Computed values

| Compound | Symmetry | Method | Result |
|---|---|---|---|
| C14H22CoN4O12 | P-1, #2 | r2SCAN+rVV10 | electron DOS effective mass 15 m_e; CB effective density of states at 300 K 1.4e+21 per cm³; spacing of the two lowest conduction bands in the spin channel of the CBM 0.06 eV; ΔE from CBM to opposite-spin CBM 0.07 eV; hole density-of-states effective mass 13 m_e; hole effective density of states (Nv) at 300 K 1.2e+21 per cm³ |
| Sr2Bi2S5 | P-3m1, #164 | r2SCAN+rVV10 | electron DOS effective mass 0.74 m_e; CB effective density of states at 300 K 1.6e+19 per cm³; CB1–CB2 separation 0.08 eV; m_h 1.3 m_e; hole density-of-states effective mass 1.5 m_e; hole effective density of states (Nv) at 300 K 4.7e+19 per cm³ |
| CrCoSi | Pnma, #62 | DFT-r2SCAN | electron DOS effective mass 6.8 m_e; CB effective density of states at 300 K 4.4e+20 per cm³; spacing of the two lowest conduction bands in the spin channel of the CBM 0.02 eV; m_h 2.6 m_e; hole density-of-states effective mass 4.3 m_e; hole effective density of states (Nv) at 300 K 2.2e+20 per cm³ |
| CsTlVS3 | P-1 | r2SCAN+rVV10 | electron DOS effective mass 3.8 m_e; CB effective density of states at 300 K 1.8e+20 per cm³; CB1–CB2 separation 0.40 eV; m_h 3.9 m_e; hole density-of-states effective mass 5.2 m_e; hole effective density of states (Nv) at 300 K 3e+20 per cm³ |
| C18H8CuF4N2O4 | P-1 | r2SCAN+rVV10 | electron DOS effective mass 8.0 m_e; CB effective density of states at 300 K 5.7e+20 per cm³; spacing of the two lowest conduction bands in the spin channel of the CBM 0.03 eV; ΔE from CBM to opposite-spin CBM 0.50 eV; m_h 23 m_e; hole density-of-states effective mass 6.2 m_e |
| C7H9ClN4O2 | P-1 | r2SCAN+rVV10 | electron DOS effective mass 9.7 m_e; CB effective density of states at 300 K 7.6e+20 per cm³; CB1–CB2 separation 0.01 eV; m_h 12 m_e; hole density-of-states effective mass 9.1 m_e; hole effective density of states (Nv) at 300 K 6.9e+20 per cm³ |
| C9H14N4NiS4 | P-1, #2 | r2SCAN+rVV10 | electron DOS effective mass 9.9 m_e; CB effective density of states at 300 K 7.8e+20 per cm³; CB1–CB2 separation 0.01 eV; m_h 7.4 m_e; hole density-of-states effective mass 8.0 m_e; hole effective density of states (Nv) at 300 K 5.7e+20 per cm³ |
| RbNpWO6 | Imma | DFT-r2SCAN | electron DOS effective mass 1.6 m_e; CB effective density of states at 300 K 5.2e+19 per cm³; spacing of the two lowest conduction bands in the spin channel of the CBM 0.01 eV; ΔE from CBM to opposite-spin CBM 0.41 eV; m_h 2.1 m_e; hole density-of-states effective mass 1.2 m_e |
| NaS2 | I-42d, #122 | DFT-r2SCAN | electron DOS effective mass 5.0 m_e; CB effective density of states at 300 K 2.8e+20 per cm³; CB1–CB2 separation 0.06 eV; m_h 5.4 m_e; hole density-of-states effective mass 8.6 m_e; hole effective density of states (Nv) at 300 K 6.3e+20 per cm³ |
| Cs2YPuO6 | Fm-3m, #225 | DFT-r2SCAN | electron DOS effective mass 21 m_e; CB effective density of states at 300 K 2.4e+21 per cm³; spacing of the two lowest conduction bands in the spin channel of the CBM 0.00 eV; m_h 6.7 m_e; hole density-of-states effective mass 20 m_e; hole effective density of states (Nv) at 300 K 2.2e+21 per cm³ |
| KLiCeSe3 | P21/m, #11 | r2SCAN+rVV10 | electron DOS effective mass 27 m_e; CB effective density of states at 300 K 3.5e+21 per cm³; CB1–CB2 separation 0.00 eV; m_h 4.1 m_e; hole density-of-states effective mass 6.2 m_e; hole effective density of states (Nv) at 300 K 3.9e+20 per cm³ |
| RhSF | P3m1, #156 | r2SCAN+rVV10 | electron DOS effective mass 2.6 m_e; CB effective density of states at 300 K 1e+20 per cm³; CB1–CB2 separation 1.04 eV; m_h 1.2 m_e; hole density-of-states effective mass 1.3 m_e; hole effective density of states (Nv) at 300 K 3.6e+19 per cm³ |
| KSrMoCl6 | P-31c, #163 | r2SCAN+U+rVV10 | electron DOS effective mass 14 m_e; CB effective density of states at 300 K 1.3e+21 per cm³; spacing of the two lowest conduction bands in the spin channel of the CBM 0.00 eV; ΔE from CBM to opposite-spin CBM 0.40 eV; m_h 5.9 m_e; hole density-of-states effective mass 8.7 m_e |
| Mg30ZnNiO32 | P4/mmm, #123 | r2SCAN+U | electron DOS effective mass 17 m_e; CB effective density of states at 300 K 1.7e+21 per cm³; spacing of the two lowest conduction bands in the spin channel of the CBM 0.00 eV; ΔE from CBM to opposite-spin CBM 0.64 eV; m_h 3.7 m_e; hole density-of-states effective mass 3.1 m_e |
| Cr2O3 | R-3c | r2SCAN+U | electron DOS effective mass 9.2 m_e; CB effective density of states at 300 K 7e+20 per cm³; spacing of the two lowest conduction bands in the spin channel of the CBM 0.11 eV; m_h 5.3 m_e; hole density-of-states effective mass 18 m_e; hole effective density of states (Nv) at 300 K 1.9e+21 per cm³ |
| Rb2PoSe4 | C2/m, #12 | r2SCAN+rVV10 | electron DOS effective mass 1.7 m_e; CB effective density of states at 300 K 5.5e+19 per cm³; CB1–CB2 separation 0.69 eV; m_h 0.60 m_e; hole density-of-states effective mass 0.70 m_e; hole effective density of states (Nv) at 300 K 1.5e+19 per cm³ |